Computed values

Sc4PbAsTe2 (P2/m) | vdW-DF-cx | volume of the conventional unit cell (Z = 1) 190.7 Å³ | volume per atom 23.84 Å³
monoclinic AgAs$_{15}$O$_{40}$ (C2) | r²SCAN | cell volume (112 atoms) 1400 Å³
tetragonal TeMoO$_6$ (P4/mmm) | PET-OMAD-S (machine-learned potential) | volume of the conventional unit cell (Z = 1) 114.3 Å³
La2ZnTiO6 (R-3) | r²SCAN | unit-cell volume (hexagonal axes, 30 atoms) 368.4 Å³ | volume per atom 12.28 Å³
tetragonal Cd$_5$S$_4$Se (I-4) | HSE06 | unit-cell volume 524.1 Å³ | number of formula units Z 2
tetragonal Ba$_2$AgO$_4$ (I4/mmm) | r²SCAN | unit cell volume (Z = 2) 226.1 Å³
cubic Ag$_3$VTe$_4$ (P-43m) | rev-vdW-DF2 | unit cell volume 263.8 Å³ | number of formula units Z 1
rhombohedral SnGeSeTe (R3m) | r²SCAN | cell volume V (hexagonal axes) 337.9 Å³ | number of formula units Z 3
TiSnSe4O12 (P-1) | MACE-MPA-0 (machine-learned potential) | volume of the unit cell (18 atoms) 280.9 Å³
tetragonal La$_3$BiCu$_2$O$_8$ (P4mm) | r²SCAN | volume of the conventional unit cell 199.1 Å³ | number of atoms in the cell 14 | volume per atom 14.22 Å³
rhombohedral LuB$_3$O$_6$ (R3) | PBE | unit cell volume (hexagonal axes) 245.4 Å³ | number of formula units Z 3 | volume per atom 8.180 Å³
tetragonal Ca$_5$Pb$_4$Al (P4/mmm) | LDA | unit cell volume 267.1 Å³ | number of formula units Z 1
monoclinic K$_2$PbI$_4$ (C2/m) | r²SCAN | volume of the conventional unit cell (Z = 2) 620.4 Å³ | volume per atom 44.31 Å³
tetragonal GeS$_2$ (germanium(IV) sulfide) (I-42d) | HSE06 | conventional cell volume (12 atoms) 296.0 Å³
LiCl (P63mc) | WC | conventional cell volume (Z = 2) 83.58 Å³
MoZn13 (C2/m) | r²SCAN | unit cell volume (28 atoms) 419.7 Å³ | volume per atom 14.99 Å³